Calculations on amorphous Sn46In24Ge22Al8 oxide with r2SCAN+rVV10 (remark: a learned potential made the glass) yield a mass per unit volume of 5.93 g/cm3.
Calculations on Mg2AlCr3S8 (R-3m) with Boltzmann equation in r2SCAN (remark: without scattering by spins) yield a κ_L,max/κ_L,min (r2SCAN, 300 K) of 1.11, a lowest directional κ_L at 300 K (r2SCAN) of 16.89 W/mK and a Tr(κ_L)/3 at 300 K from DFT (r2SCAN) and the Boltzmann transport equation of 18.08 W/mK.
Calculations on Sm2SnS5 (Pbam) with r2SCAN yield a single-crystal elastic constant C44 of 57.3 GPa, a single-crystal elastic constant C55 of 46.1 GPa and a single-crystal elastic constant C66 of 34.4 GPa.
With HSE06, we obtain for AgSiF5 (C2/c) an electronic part of the relative permittivity (ε_el) of 2.00, a refraction index of 1.42, a n_max − n_min of 0.029, an electronic zero-frequency reflectivity R(0) of 0.030 and an electronic polarizability α_e of 5.81 Å³ per formula unit.
Calculations on Sr2CaSnSe4 (P2/m) with r2SCAN+rVV10 yield a gravimetric heat capacity at constant volume (298 K) of 0.298 kJ/(kg K).
Calculations on the (110) face of MnP-type WP (5.6 Å thick film) with PBEsol yield a density of states N(E) averaged over approximately E_F ± 0.2 eV of 0.566 states/eV per atom.
Calculations on SrPd11Si (C2/m) with r2SCAN yield a strontium electric field gradient (V_zz) of -0.78 ×10²¹ V/m², a Sr quadrupolar asymmetry parameter η_Q of 0.93, a modulus of the strontium nuclear quadrupole coupling e²Qq/h of 5.78 MHz, a highest nuclear quadrupole resonance frequency of strontium of 0.892 MHz, a silicon electric field gradient (V_zz) of -4.98 ×10²¹ V/m² and a Si quadrupolar asymmetry parameter η_Q of 0.87.
Calculations on Hf4Pt4Zn3Cd (P-1) (-1.2% biaxial strain in the (010) plane) with AM05 yield a density of states N(E) averaged over approximately E_F ± 0.4 eV of 0.403 states/eV per atom.
Calculations on La2AlTe (Cmcm) with r2SCAN yield a lowest optical-branch frequency at the BZ center (negative for an imaginary mode) of 39.63 1/cm.
With r2SCAN with the coupling to phonons, we obtain for NiAlSi (P42/mmc) (spin-orbit: if heavy) a Sommerfeld coefficient γ (r2SCAN, SOC-corrected where applicable) of 2.15 mJ/(mol K²).
Calculations on a neutral vacancy on the Br sublattice (VBr) (next to 1 Ca and 2 Hg) in Ca2HgBr6 (C2/m) (27 atoms per supercell, pure elements as reference) with LDA (remark: doubtful: it includes the strain energy of another functional's geometry) yield a defect formation enthalpy ΔH_f of 2.6 eV.
Calculations on C16H16O5 (C2) with r2SCAN+rVV10 yield an E_form of -0.3 eV atom⁻¹.
Calculations on CoNi2Pd (R-3m) with PBEsol yield a lowest optical-branch frequency at the BZ center (negative for an imaginary mode) of 82.75 1/cm.
Calculations on Cd2SeS (P-4m2) with r2SCAN+rVV10 yield a linear pressure coefficient of E_g of 37.1 meV/GPa, a calculated band gap volume deformation potential of -2.17 eV, a calculated volume deformation potential of the minimum direct band gap of -2.17 eV and a bulk modulus (K) of 58.4 GPa.
Calculations on Fe4Pt3Pd (P-1) with HSE12s yield a density of states N(E) averaged over approximately E_F ± 0.4 eV of 0.301 states/eV per atom, a DOS spin polarization near E_F of -34.96 % and a maximum atom-resolved spin moment of 3.597 μ_B.
With r2SCAN+U+rVV10, we obtain for CoSeO3·H2O (P21/c) a per-atom electron population of the occupied O(2p) states of 5.0 and a normalized first moment of the occupied O 2p projected density of states about the VBM of -3.73 eV.
With r2SCAN, we obtain for Al2CrS4 (P-1) (at 300 kelvin) a frequency ω at which the normalized cumulative κ_L of 100 nm grains reaches 50% of 132 1/cm and a frequency ω at which the normalized cumulative κ_L of 100 nm grains reaches 90% of 297 1/cm.
With r2SCAN, we obtain for NbW2Mo5 (I4/mmm) a length of lattice vector a of 6.342 Å, a unit-cell edge length c of 6.336 Å, a theoretical density of 12.25 g/cm3, a mean distance to the closest neighbouring atom of 2.745 Å and an average distance from Nb to its 8 nearest neighbors of 2.745 Å.
With r2SCAN+D4, we obtain for CdMoTeO6 (P-421m) (remark: without LO-TO splitting) an ω_max(Γ) of 972 1/cm.
With r2SCAN, we obtain for SrFeOSe (Cmc21) a distance to the convex hull of 77 meV atom⁻¹, a cohesive energy E_c of 4.78 eV atom⁻¹ and a theoretical density of 4.74 g/cm3.
Calculations on PuZnPN (R-3m) with r2SCAN yield a plutonium site moment of 3.78 μ_B, a phosphorus site moment of -0.09 μ_B and a nitrogen site moment of -0.33 μ_B.
Calculations on Ge2AsS2 (C2/m) with r2SCAN+rVV10 yield an As 4p-band center vs. E_F (occupied states) of -4.03 eV, a per-atom electron population of the occupied S(3p) states of 4.4 and a S 3p-band center vs. E_F (occupied states) of -3.68 eV.
With r2SCAN, we obtain for ScPt2Sn (P63/mmc) (remark: metallic, and in good metals electrons carry most of the heat) a Wiedemann–Franz electronic thermal conductivity at 300 K of 39 W/mK, a B/G of 3.03, a P-wave velocity V_P of 4.30 km s⁻¹, a sound velocity v_T (shear mode) of 2.06 km s⁻¹, a Debye velocity of 2.32 km s⁻¹, a characteristic Debye temperature Θ of 260 K and a minimum lattice thermal conductivity κ_min of 0.67 W/mK.
Calculations on TlSc2F7 (Cmmm) with r2SCAN with spin–orbit coupling yield a magnitude of the valence-band spin splitting of 0.00 meV, a valence-band spin-splitting coefficient α of 0.00 eV Å, a spin-splitting energy ΔE (CB) of 0.00 meV and a spin-splitting strength α in the conduction band of 0.00 eV Å.
With r2SCAN+U, we obtain for MnAsO4 (P21/c) a Curie temperature of 21 K, a mean-field ordering temperature of 30 K, a Weiss temperature of 30 K, a magnon bandwidth of 8.3 meV, a magnon stiffness of 13 meV Å² and an exchange stiffness A of 0.29 pJ/m.
With r2SCAN with HSE06 band edges, we obtain for a Li-on-Be substitution (LiBe) in Be5Te3Se2 (I-4m2) (Wyckoff position 2a (0, 0, 0)) a (0/−) thermodynamic transition level above the valence band edge of 0.11 eV and a (0/−) thermodynamic transition level below the conduction band edge of 2.55 eV.
With r2SCAN, we obtain for WNi2Pt6 (C2/m) a maximum ρλ over the transport axes of 15.5 ×10⁻¹⁶ Ω m².
With r2SCAN+U, we obtain for CaNi2(P2O7)2 (P1) an E_form of -2.2 eV atom⁻¹.
Calculations on interstitial H (H(i)) in defect chalcopyrite ZnGa2Te4 (I-4) (under the most favorable growth conditions for the defect) with r2SCAN+rVV10 with HSE06 band edges yield a charge-state +1 formation energy (E_F at the VB maximum) of 0.95 eV, a charge-state 0 formation energy (E_F at the VB maximum) of 2.44 eV and a charge-state -1 formation energy (E_F at the VB maximum) of 2.96 eV.
With HSE06, we obtain for TiVW (P4/nmm) a calculated energy band gap of 0.0 eV.
With r2SCAN, we obtain for SrPdP6 (C2/m) a single-crystal elastic constant C11 of 45.1 GPa, a single-crystal elastic constant C12 of 41.8 GPa, a single-crystal elastic constant C13 of 31.8 GPa, a single-crystal elastic constant C22 of 119 GPa, a single-crystal elastic constant C23 of 58.8 GPa and a single-crystal elastic constant C33 of 99.5 GPa.
With r2SCAN+rVV10, we obtain for Tl3AcSc2Te6 (C2/m) a per-atom electron population of the occupied Tl(6s) states of 1.9, a normalized first moment of the occupied Tl 6s projected density of states about the VBM of -5.49 eV, a per-atom electron population of the occupied Tl(6p) states of 1.1, a per-atom electron population of the occupied Sc(3d) states of 1.6, a normalized first moment of the occupied Sc 3d projected density of states about the VBM of -2.62 eV and a per-atom electron population of the occupied Ac(6d) states of 1.9.